{"formula": "chromium orthovanadate", "sg": "Pmn21, no. 31", "xc": "derived from Berry phases for the Born charges (r2SCAN+U)", "largest principal Born charge of V [e]": 8.05}